Task: estimate the GGA-PBEsol result for SnAuIn in F-43m, No. 216 (in the InNiSn lattice).
Answer: EPC constant λ 0.350 and conduction-electron mean free path at room temperature 15.22 nm